DFT results

We ran r²SCAN+U on Y18FeMo5O36 (P-3) and found that its cell volume (60 atoms) is 848.4 Å³. When CaRuSn (P4/nmm) is calculated with r2SCAN, the cell volume is 142.3 Å³ and the number of formula units Z is 2. We ran LDA on Mg6LaZr (P4/mmm) and found that its cell volume is 181.3 Å³ and its number of formula units Z is 1. We ran PBEsol on Nb2Sn3 (Cmce) and found that its cell volume (Z = 8) is 836.7 Å³ and its volume per atom is 20.92 Å³. We ran HSE06 on zinc-blende SiGe and found that its cell volume is 171.1 Å³ and its number of formula units Z is 4. We ran PBEsol on W2Ru2CuAl3 (P4mm) and found that its cell volume (8 atoms) is 114.9 Å³ and its volume per atom is 14.36 Å³. When Cu3Ge (P63/mmc) is calculated with r2SCAN, the cell volume (Z = 2) is 99.04 Å³. We ran PBEsol on Rb4KH5 (R-3m) and found that its cell volume (hexagonal axes) is 755.8 Å³ and its number of formula units Z is 3.